Simulation summary

compound; space group; functional; result
thortveitite (Sc2Si2O7); C2/m; r2SCAN; "unit-cell volume 253.0 Å³; number of atoms in the cell 22; volume per atom 11.50 Å³"
BaCu6Au2Te3 (barium copper gold telluride); P4mm; r2SCAN; cell volume V (Z = 1) 244.2 Å³
KBrF2; R-3m; PBE; "conventional cell volume (hexagonal axes, Z = 3) 305.9 Å³; volume per atom 25.49 Å³"
Sn4Ge9Si3; P3m1; GFN1-xTB (tight binding); "unit cell volume 412.6 Å³; number of atoms in the cell 16; volume per atom 25.79 Å³"
Sc2TiO5; Cmcm; rigid-ion Morse (force field); unit cell volume (Z = 4) 407.1 Å³
PSBr3; Pnma; r2SCAN+D4; "unit cell volume 675.2 Å³; number of formula units Z 4; volume per atom 33.76 Å³"
Lu2Ni3MnGe4 (lutetium nickel manganese germanide); P-4m2; PBEsol; unit cell volume (10 atoms) 152.2 Å³
intermetallic Au3AgIn4; R3; SevenNet-l3i5 (machine-learned potential); cell volume (hexagonal axes, Z = 3) 529.1 Å³
La2(SeO3)3; P-1; r2SCAN; "unit cell volume 432.3 Å³; number of formula units Z 2"
PtGeAs; P2_1/c; HSE06; "conventional cell volume 215.8 Å³; number of atoms in the cell 12"
intermetallic AuCuZnAl; F-43m; r2SCAN+rVV10; "unit-cell volume 226.3 Å³; number of formula units Z 4"
NaBiSe2 (sodium bismuth selenide); R-3m; r2SCAN+rVV10; cell volume (hexagonal axes, 12 atoms) 316.6 Å³